DFT results

Task: estimate the PBE+D3(BJ) result for HfZrS4 (P-1).
Answer: cell volume V 130.4 Å³ and number of formula units Z 1

Task: estimate the PBEsol result for Ga3AlP3As (R3m).
Answer: cell volume V (hexagonal axes) 498.8 Å³ and number of formula units Z 3